With r2SCAN, we obtain for ZnCdMg2S4 (Amm2, #38) a unit cell volume of 360.5 Å³, a number of atoms in the cell of 16 and a volume per atom of 22.53 Å³.